crystal & symmetry & case & method & remark & chemical ordering energy from a cluster expansion fitted to a machine-learning potential and rescaled to DFT [meV/atom] \\
\hline
TiWB2 & Amm2 & pair: Ti W & PET-MAD, in a cluster expansion on structures that the potential relaxed and DFT didn't & not scaled to DFT & 31 \\